Calculated properties

According to r2SCAN, Ba<sub>4</sub>SnC<sub>3</sub> in C2/m, #12 has a unit-cell volume (Z = 2) of 536.3 Å³.
At the LAK level, In<sub>4</sub>BP<sub>5</sub> in I-4m2, #119 shows a conventional cell volume of 467.9 Å³ and a number of atoms in the cell of 20.
According to r2SCAN, Rb<sub>3</sub>KSn<sub>2</sub>I<sub>12</sub> in P1, #1 has a volume of the conventional unit cell of 793.9 Å³ and a number of formula units Z of 1.
According to MACE-MPA-0 (machine-learned potential), Co<sub>3</sub>Ag<sub>3</sub>Al<sub>2</sub> in Fmmm, #69 has a conventional cell volume of 457.2 Å³ and a number of atoms in the cell of 32.
At the r2SCAN level, Mn<sub>3</sub>GaAl<sub>5</sub>Ge in Cmcm, #63 shows a cell volume (40 atoms) of 596.4 Å³ and a volume per atom of 14.91 Å³.
At the r2SCAN level, beta-potassium silanide shows a cell volume of 319.8 Å³, a number of formula units Z of 4 and a volume per atom of 15.99 Å³.
At the r2SCAN level, MgCu5 in F-43m shows a unit cell volume (24 atoms) of 312.0 Å³.
At the HSE06 level, MgZrO3 in R-3c shows a unit-cell volume (hexagonal axes) of 359.2 Å³, a number of atoms in the cell of 30 and a volume per atom of 11.97 Å³.
According to PET-OMat-S+D3(BJ) (machine-learned potential), In<sub>2</sub>AlGaS<sub>4</sub> in C2, #5 has a cell volume of 370.5 Å³ and a number of formula units Z of 2.
According to MACE-MPA-0 (machine-learned potential), Ba<sub>2</sub>FeWO<sub>6</sub> double perovskite in Fm-3m, #225 has a cell volume V of 577.7 Å³ and a number of formula units Z of 4.
At the r2SCAN level, Y2WO6 in P321 shows a unit cell volume (Z = 3) of 359.9 Å³.
At the r2SCAN level, ScNbPd<sub>2</sub>Sn<sub>2</sub> in I-42d, #122 shows a volume of the conventional unit cell of 494.2 Å³ and a number of atoms in the cell of 24.
According to r2SCAN+rVV10, RuSeF in P3m1, #156 has a unit cell volume of 48.63 Å³ and a number of atoms in the cell of 3.
According to PBEsol, LiPtAl2 in Fm-3m has a conventional cell volume (16 atoms) of 220.0 Å³.
At the r2SCAN level, La<sub>3</sub>Au<sub>3</sub>SbP<sub>2</sub>H<sub>3</sub> in R3, #146 shows a volume of the conventional unit cell (hexagonal axes, 36 atoms) of 681.5 Å³.
According to r2SCAN+rVV10, Cu<sub>2</sub>ZnSiTe<sub>4</sub> in I-4, #82 has a volume of the conventional unit cell (16 atoms) of 419.4 Å³.